Within r2SCAN+SOC, PrP5 (space group P21/m) (remark: The undoped crystal's own electrons and holes change the coefficient by 10 μV/K or more up to 10¹⁸ per cm³ at 300 K, up to 10²⁰ at 600 K and up to 10²⁰ at 900 K, and the second set's often at heavier doping and lower temperature too. Those values, of which some even have their sign reversed, hang on the gap, and on giving electrons and holes the same relaxation time. r2SCAN usually makes a gap too narrow. In the DFT code and without spin-orbit coupling, HSE06 gives these bands a gap of 0.53 eV) is found to have a Seebeck coefficient S of the undoped material at room temperature along the principal axis of lowest conductivity of 77 uV/K, a Seebeck coefficient S of the undoped material at 600 K along the principal axis of lowest conductivity of 39 uV/K and a Seebeck coefficient S of the undoped material at 900 K along the principal axis of lowest conductivity of 14 uV/K.
HgF2 (space group Fm-3m) was studied in r2SCAN+SOC (remark: The undoped crystal's own electrons and holes change the coefficient by 10 μV/K or more up to 10¹⁸ per cm³ at 900 K, and the second set's often at heavier doping and lower temperature too. Those values hang on the gap, and on giving electrons and holes the same relaxation time. r2SCAN usually makes a gap too narrow. HSE06 gives these bands a gap of 2.48 eV), where its 600 K thermoelectric power (TEP) without doping equals -763 uV/K and its 900 K thermoelectric power (TEP) without doping equals -533 uV/K.
Within r2SCAN+SOC, AgIn$_{5}$Te$_{8}$ (space group P$\bar{4}$2m) (remark: The undoped crystal's own electrons and holes change the coefficient by 10 μV/K or more up to 10¹⁸ per cm³ at 600 K and up to 10¹⁹ at 900 K, and the second set's often at heavier doping and lower temperature too. Those values, of which some even have their sign reversed, hang on the gap, and on giving electrons and holes the same relaxation time. r2SCAN usually makes a gap too narrow. HSE06 gives these bands a gap of 0.90 eV) is found to have a 300 K thermoelectric power (TEP) without doping of -578 uV/K, a 600 K thermoelectric power (TEP) without doping of -371 uV/K and a 900 K thermoelectric power (TEP) without doping of -274 uV/K.
Within HSE06+SOC, YNbPt$_{2}$Sn$_{2}$ (space group Pmn2$_{1}$) is found to have an intrinsic Seebeck coefficient along the a axis at 600 K of 185 uV/K, an intrinsic Seebeck coefficient along the a axis at 900 K of 90 uV/K, an intrinsic b-axis thermopower at 600 K of -664 uV/K, an intrinsic b-axis thermopower at 900 K of -330 uV/K, a Seebeck tensor component S$_{cc}$ at 600 K without doping of -326 uV/K and a Seebeck tensor component S$_{cc}$ at 900 K without doping of -262 uV/K.
PtSnSe (space group Pca2$_{1}$) was studied in r2SCAN+SOC (remark: The undoped crystal's own electrons and holes change the coefficient by 10 μV/K or more up to 10¹⁹ per cm³ at 600 K and up to 10²⁰ at 900 K, and the second set's often at heavier doping and lower temperature too. Those values, of which some even have their sign reversed, hang on the gap, and on giving electrons and holes the same relaxation time. r2SCAN usually makes a gap too narrow. HSE06 gives these bands a gap of 0.67 eV), where its Seebeck tensor component S$_{cc}$ at room temperature without doping equals -513 uV/K, its Seebeck tensor component S$_{cc}$ at 600 K without doping equals -272 uV/K and its Seebeck tensor component S$_{cc}$ at 900 K without doping equals -186 uV/K.
BiAs3S6 (space group P21/m) was studied in r2SCAN+SOC (remark: The undoped crystal's own electrons and holes change the coefficient by 10 μV/K or more up to 10¹⁹ per cm³ at 900 K, and the second set's often at heavier doping and lower temperature too. Those values hang on the gap, and on giving electrons and holes the same relaxation time. r2SCAN usually makes a gap too narrow. HSE06 gives these bands a gap of 1.26 eV), where its 600 K thermoelectric power (TEP) without doping equals -293 uV/K and its 900 K thermoelectric power (TEP) without doping equals -211 uV/K.
Within HSE06+SOC, CaZnSbF (space group P4/nmm) is found to have an intrinsic Seebeck coefficient along the a axis at 600 K of -188 uV/K and an intrinsic Seebeck coefficient along the a axis at 900 K of -96 uV/K.
Ba4BiAsO (space group I4mm) was studied in r2SCAN+SOC (remark: The undoped crystal's own electrons and holes change the coefficient by 10 μV/K or more up to 10¹⁸ per cm³ at 600 K and up to 10¹⁹ at 900 K, and the second set's often at heavier doping and lower temperature too. Those values hang on the gap, and on giving electrons and holes the same relaxation time. r2SCAN usually makes a gap too narrow. HSE06 gives these bands a gap of 0.70 eV), where its intrinsic Seebeck coefficient along the a axis at 600 K equals -20 uV/K, its intrinsic Seebeck coefficient along the a axis at 900 K equals -36 uV/K, its Seebeck tensor component S$_{cc}$ at room temperature without doping equals -246 uV/K, its Seebeck tensor component S$_{cc}$ at 600 K without doping equals -204 uV/K and its Seebeck tensor component S$_{cc}$ at 900 K without doping equals -169 uV/K.